DFT results

| Compound | Symmetry | Case | Method | Remark | Result | measured |
|---|---|---|---|---|---|---|
| amorphous Hf54La28Mg18 oxide | - | - | r²SCAN+rVV10 | a learned potential made the glass | density 7.682 g/cm^3; elastic modulus 114.405 GPa; mean coordination of the cations 6.216; average bond distance 2.224 Å; formation energy relative to the pure elements -3.635 eV per atom | - |
| La$_2$Pt$_3$CuSn$_4$ | P$\bar{4}$m2 | - | r²SCAN | - | density 10.4 g/cm^3 | - |
| a-Si–Mg–O (28.3 at.% Si, 7.5 at.% Mg and 64.2 at.% O) | - | - | a learned potential | - | density 2.325 g/cm^3; atomic density 69.843 atoms/nm³; average cation CN 4.115 | - |
| AgGe2P3 | Imm2 | - | r²SCAN+rVV10 | - | density 4.63 g/cm^3; energy relative to the most stable decomposition products 42 meV/atom; E$_{coh}$ 3.66 eV per atom | - |
| Cu5O2(AsO4)2 | P-1 | - | r²SCAN+U | - | density 5.13 g/cm^3; energy relative to the most stable decomposition products 14 meV/atom | - |
| Cd$_2$Zn$_5$I$_{12}$ | P2$_1$/m | - | r²SCAN+rVV10 | - | density 5.02 g/cm^3; energy relative to the most stable decomposition products 27 meV/atom; E$_{coh}$ 2.12 eV per atom | - |
| VWAuPt | Pmmm | - | r²SCAN | - | density 17.20 g/cm^3; mean nearest-neighbour distance 2.696 Å; length of lattice vector a 3.775 Å; b 3.850 Å; c lattice constant 4.163 Å; mean Au-site bond distance (CN = 12) 2.780 Å | - |
| Mg3Hf2TiIr3Al3 | Imm2 | - | r²SCAN | - | density 9.894 g/cm^3; mean nearest-neighbour distance 2.697 Å; length of lattice vector a 4.477 Å; b 13.42 Å; c lattice constant 6.341 Å; mean separation ⟨d⟩ between titanium and its 8 closest neighbors 2.681 Å | - |
| Ba$_4$Sr$_2$Sn$_3$Tc$_3$O$_{18}$ | P$\bar{1}$ | - | HSE | - | density 6.66 g/cm^3; energy relative to the most stable decomposition products 26 meV/atom | - |
| SrGeTeO$_6$ | P312 | - | GGA-PBEsol | - | density 5.25 g/cm^3; energy relative to the most stable decomposition products -61 meV/atom | - |
| a-Na–O–Si (22.6 at.% Na, 55.4 at.% O and 22 at.% Si) | - | - | r²SCAN+rVV10 | a learned potential made the glass | density 2.41 g/cm^3 | - |
| TaVRu$_2$ | Fm$\bar{3}$m | - | r²SCAN | - | density 12.16 g/cm^3; energy relative to the most stable decomposition products 45 meV/atom; E$_{coh}$ 6.65 eV per atom; total DOS at the Fermi energy 0.22 per eV per atom | - |
| ScIrSi | Pnma | - | r²SCAN | - | density 9.23 g/cm^3; energy relative to the most stable decomposition products -116 meV/atom; E$_{coh}$ 6.50 eV per atom; total DOS at the Fermi energy 0.26 per eV per atom | - |
| Zr2Si2AsSe | P4/nmm | - | r²SCAN | - | density 5.91 g/cm^3; energy relative to the most stable decomposition products 26 meV/atom; E$_{coh}$ 5.37 eV per atom; total DOS at the Fermi energy 0.22 per eV per atom | - |
| imiterite (Ag$_2$HgS$_2$) | P2$_1$/c | - | r²SCAN | - | density 7.69 g/cm^3; energy relative to the most stable decomposition products 12 meV/atom; E$_{coh}$ 2.59 eV per atom | density = 7.846 g/cm³ (imiterite, calculated from cell, X-ray) |
| Hf$_2$V$_5$Ni$_3$ | Pmma | - | r²SCAN | - | density 9.28 g/cm^3; energy relative to the most stable decomposition products 50 meV/atom; E$_{coh}$ 5.22 eV per atom; total DOS at the Fermi energy 0.79 per eV per atom | - |
| Ni$_3$PdZn$_4$ | R$\bar{3}$m | - | r²SCAN | elastically unstable | density 9.24 g/cm^3 | - |
| ordered ZrS$_{1.5}$Te$_{0.5}$ | P3m1 | - | rVV10 | - | density 4.429 g/cm^3; mean nearest-neighbour distance 2.645 Å; length of lattice vector a 3.774 Å; c lattice constant 12.35 Å; mean Zr-site bond distance (CN = 6) 2.679 Å | - |
| AsTeSe$_2$ | P1 | - | vdW-DF-cx | - | density 5.28 g/cm^3; energy relative to the most stable decomposition products 110 meV/atom | - |
| CsRb$_2$CdF$_5$ | Immm | - | r²SCAN | - | density 4.502 g/cm^3; mean nearest-neighbour distance 2.457 Å; length of lattice vector a 4.407 Å; b 6.519 Å; c lattice constant 13.13 Å; mean separation ⟨d⟩ between rubidium and its 7 closest neighbors 2.851 Å | - |
| TiCoZn$_2$ | F$\bar{4}$3m | - | r²SCAN | - | density 7.37 g/cm^3; E$_{coh}$ 3.29 eV per atom; total DOS at the Fermi energy 0.411 per eV per atom | - |
| La$_2$AgZn$_4$In$_3$ | P$\bar{4}$m2 | - | r²SCAN | - | density 7.36 g/cm^3 | - |
| MgCrTiS4 | Imma | - | r²SCAN | - | density 3.08 g/cm^3 | - |
| a-GeSiTeSe (atomic ratio Ge:Si:Te:Se = 13:18:22:47) | - | - | r²SCAN+rVV10 | a learned potential made the glass | density 4.149 g/cm^3; elastic modulus 15.962 GPa; average CN 2.650; average bond distance 2.420 Å; formation energy relative to the pure elements -0.219 eV per atom | - |
| pyrochlore lanthanum hafnium oxide | Fd$\bar{3}$m | - | r²SCAN+rVV10 | - | density 8.00 g/cm^3; energy relative to the most stable decomposition products -72 meV/atom; E$_{coh}$ 7.70 eV per atom | density = 7.84 g/cm³ (pyrochlore) |
| Y$_2$C$_3$Sb | Cm | spin-paired calculation | r²SCAN+rVV10 | - | density 5.14 g/cm^3; E$_{coh}$ 6.31 eV per atom; total DOS at the Fermi energy 0.192 per eV per atom | - |
| TiGeO$_3$ | I4/m | - | r²SCAN+U+rVV10 | - | density 4.09 g/cm^3 | - |
| a-Ga–Zn–W–O (25 at.% Ga, 9.4 at.% Zn, 4.7 at.% W and 60.9 at.% O) | - | - | r²SCAN+rVV10 | a learned potential made the glass | density 5.482 g/cm^3; elastic modulus 87.095 GPa; mean coordination of the cations 4.547; average bond distance 1.901 Å; formation energy relative to the pure elements -1.958 eV per atom | - |
| GaSb$_3$O$_6$ | P2$_1$ | - | r²SCAN+rVV10 | - | density 5.53 g/cm^3; energy relative to the most stable decomposition products 73 meV/atom; E$_{coh}$ 4.40 eV per atom | - |
| Rh$_6$AuIn$_5$ | Cmmm | - | r²SCAN | - | density 11.80 g/cm^3; energy relative to the most stable decomposition products -12 meV/atom; E$_{coh}$ 4.45 eV per atom; total DOS at the Fermi energy 0.19 per eV per atom | - |
| Co$_6$Al$_5$Si | Cmmm | - | r²SCAN | - | density 6.39 g/cm^3; energy relative to the most stable decomposition products -7 meV/atom; E$_{coh}$ 4.79 eV per atom; total DOS at the Fermi energy 0.23 per eV per atom | - |
| CuZn$_{15}$ | P$\bar{6}$m2 | - | r²SCAN | - | density 7.86 g/cm^3 | - |